Calculated properties

r²SCAN+rVV10 gives I4/mmm Bi2O2Se (101) deposited on R-3m RbPrSe2 (0001) a work of separation of 0.27 J/m² and a shortest distance across of 2.71 Å.
HSE06 + SOC predicts that electrons in the conduction band of RbBa4Sb3O (space group I4/mcm) has a highest power factor over relaxation time (300 K) of 43 ×10¹⁰ W/(m K² s), a highest power factor over relaxation time (600 K) of 57 ×10¹⁰ W/(m K² s) and a highest power factor over relaxation time (900 K) of 63 ×10¹⁰ W/(m K² s).